Computed values

Calculations on Zr5Ni4P4 (I4/m) with DFT-r2SCAN yield an electronic DOS at the Fermi energy of 0.65 per eV per atom. With r²SCAN+rVV10, we obtain for NiAgSb6 (C2/m) an electronic DOS at the Fermi energy of 0.48 per eV per atom. With DFT-r2SCAN, we obtain for Ba5PtN (C2/c) an electronic DOS at the Fermi energy of 0.56 per eV per atom. Calculations on Nb3Ni3C (Fd-3m) with DFT-r2SCAN yield an electronic DOS at the Fermi energy of 0.90 per eV per atom. Calculations on YNi2Cu4 (I4/mmm) with DFT-r2SCAN yield an electronic DOS at the Fermi energy of 0.43 per eV per atom. Calculations on Sr2Y3Te6 (C2/m) with r²SCAN+rVV10 yield an electronic DOS at the Fermi energy of 0.29 per eV per atom. With DFT-r2SCAN, we obtain for AuZn4 (I4/m) an electronic DOS at the Fermi energy of 0.23 per eV per atom. With DFT-r2SCAN, we obtain for PrIrGe2 (Immm) an electronic DOS at the Fermi energy of 0.36 per eV per atom.